DFT results

Crystal; Space group; Method; Result
Y3Cu2In; P4/mmm; r²SCAN; "number of electrons in occupied 5p states per In atom 2.3; mean energy of the filled indium 5p states measured from the Fermi level -2.13 eV"
Hf₂ZrNiIr₂Al₃; Amm2, no. 38; r²SCAN; "number of electrons in occupied 5d states per Ir atom 8.0; mean energy of the filled iridium 5d states measured from the Fermi level -3.36 eV; number of electrons in occupied 3p states per Al atom 2.4; mean energy of the filled aluminum 3p states measured from the Fermi level -3.29 eV"
Hg2Tl6Sb; P-62m; r²SCAN; "number of electrons in occupied 5d states per Hg atom 9.9; mean energy of the filled mercury 5d states measured from the Fermi level -7.38 eV; number of electrons in occupied 6s states per Tl atom 1.7; mean energy of the filled thallium 6s states measured from the Fermi level -5.80 eV; number of electrons in occupied 6p states per Tl atom 1.5; mean energy of the filled thallium 6p states measured from the Fermi level -3.30 eV"
GdOs₂GeSi; I4mm, no. 107; r²SCAN; "number of electrons in occupied 4s states per Ge atom 1.3; mean energy of the filled germanium 4s states measured from the Fermi level -9.69 eV; number of electrons in occupied 4p states per Ge atom 2.9; mean energy of the filled germanium 4p states measured from the Fermi level -3.94 eV; number of electrons in occupied 3p states per Si atom 2.8; mean energy of the filled silicon 3p states measured from the Fermi level -4.03 eV"
TaNbVW; F4̄3m, no. 216; r²SCAN; "number of electrons in occupied 5d states per W atom 5.1; mean energy of the filled tungsten 5d states measured from the Fermi level -2.06 eV"
AgPuO₄; C2/m, no. 12; r2SCAN+U; "number of electrons in occupied 4d states per Ag atom 9.5; mean energy of the filled silver 4d states measured from the Fermi level -2.85 eV; number of electrons in occupied 6d states per Pu atom 1.5; mean energy of the filled plutonium 6d states measured from the Fermi level -4.30 eV; number of electrons in occupied 5f states per Pu atom 4.8; mean energy of the filled plutonium 5f states measured from the Fermi level -2.48 eV"
MgIrZn₂; Fm3̄m, no. 225; r²SCAN; "number of electrons in occupied 5d states per Ir atom 8.7; mean energy of the filled iridium 5d states measured from the Fermi level -2.58 eV; number of electrons in occupied 3d states per Zn atom 10; mean energy of the filled zinc 3d states measured from the Fermi level -7.62 eV"
Sc₆PdP₂S₃; C2/m, no. 12; r²SCAN; "number of electrons in occupied 3d states per Sc atom 1.9; mean energy of the filled scandium 3d states measured from the Fermi level -3.12 eV; number of electrons in occupied 4d states per Pd atom 9.3; mean energy of the filled palladium 4d states measured from the Fermi level -3.63 eV; number of electrons in occupied 3p states per P atom 4.1; mean energy of the filled phosphorus 3p states measured from the Fermi level -3.42 eV"